Calculated properties

Q: What does r2SCAN give for Zn substituting for Au in Sc4Ir2Au (space group R-3m) (1 in 4)?
A: The length of lattice vector a is 4.589 angstrom, the lattice constant c is 22.09 angstrom, the mean dopant-site bond length (CN = 14) is 2.994 angstrom and the volumetric strain based on volume per atom is -0.273 %.

Q: What does r2SCAN give for VFe₆Ge (space group #123)?
A: The mean Bader effective charge Q_B of V is 0.92 e, the mean Bader effective charge Q_B of Fe is -0.08 e and the mean Bader effective charge Q_B of Ge is -0.41 e.

Q: What does r²SCAN+rVV10 with HSE06 band edges give for bismuth-site tellurium (TeBi) in Sm₃Au₃Bi₄ (space group #220) (remark: 4f levels left out)?
A: The (+1/0) defect level above the top of the valence band is 0.77 eV and the (+1/0) defect level below the bottom of the conduction band is 0.00 eV.

Task: estimate the r2SCAN result for SrPt₂Ge₂ (space group #139).
Answer: DOS at the Fermi level 0.47 per eV per atom

Task: estimate the HSE06 result for Bi₂GeS₄ (space group #166).
Answer: high-frequency dielectric constant 13.3, n 3.64, birefringence 0.886, reflectivity below the band gap 0.324 and optical polarizability 32.6 Å³ per formula unit

Q: What does r²SCAN+rVV10 give for TlSbTe2 (space group R-3m) (at 300 K)?
A: The phonon frequency below which 50% of the heat is carried is 29 cm⁻¹ and the phonon frequency below which 90% of the heat is carried is 100 cm⁻¹.

Q: What does r2SCAN give for InTiSe₂ (space group #187)?
A: The cell volume per atom is 24 Å³ per atom.

Q: What does r²SCAN+rVV10 give for ordered Sn₀.₁Ge₀.₉ (space group #4)?
A: The shear modulus μ is 51 GPa and the modulus of elasticity is 122 GPa.

Q: What does r2SCAN give for a neutral silicon monovacancy (VSi) (next to 4 Mo, 1 Nb and 5 Si) in NbMo₂Si₆ (space group #21) (pure-element reservoirs, 36-atom supercell)?
A: The formation enthalpy is 1.8 eV.

Task: estimate the r2SCAN result for boron on the nitrogen site complexed with boron-site magnesium (BN–MgB) in h-boron nitride (remark: B_N(+1) may not be converged).
Answer: binding energy E_b for B_N⁺¹ + Mg_B⁺¹ -> (B_N–Mg_B)⁺² (energy cost of separating the pair) 6.07 eV

Task: estimate the N12-SX result for a (110) film of K₂Li₂SnTe₄ (≈9-Å-thick layer with the outermost Te substituted by S, indices in the ordered crystal's lattice basis).
Answer: CBM depth below vacuum 3.3 eV

Q: What does r2SCAN give for the (101) surface of Zr2Ni2InSb (space group I-42d) (ending in half a plane of Ni over ZrSb)?
A: The surface formation energy is 1.9 J/m^2.

Task: estimate the LDA result for YIn₅O₉ (space group #8) (remark: doubtful: it includes the strain energy of another functional's geometry).
Answer: mixing enthalpy with respect to C2/m Y₂O₃ and C2/m In₂O₃ 0.527 meV per atom

Task: estimate the r²SCAN+U result for Fe2WO6 (space group Pbcn).
Answer: B_0 206 GPa

Q: What does HSE06 give for aluminum-site carbon complexed with aluminum-site zirconium (CAl–ZrAl) in corundum (aluminum oxide) (remark: C_Al–Zr_Al(-3) has rearranged away from the named sites; the host may rearrange around C_Al–Zr_Al(-3))?
A: The total magnetic moment in charge state -3 is 1 μ_B.

Q: What does r2SCAN give for Ta₃MoMn₂ (space group #123)?
A: The DOS at the Fermi level is 0.58 per eV per atom.